DFT results

Calculations on the nickel silicide Ni3Si (Fm-3m) with r2SCAN yield a conventional cell volume of 167.9 Å³ and a number of atoms in the cell of 16. With MACE-MPA-0 (machine-learned potential), we obtain for LiCa2PO (P4/mmm) a conventional cell volume (Z = 1) of 88.05 Å³. With PBEsol, we obtain for VCrB4 (Pmma) a conventional cell volume of 90.66 Å³ and a number of atoms in the cell of 12. Calculations on Pb2TiTaO6 (I4/m) with MACE-MPA-0 (machine-learned potential) yield a conventional cell volume of 264.4 Å³ and a number of formula units Z of 2.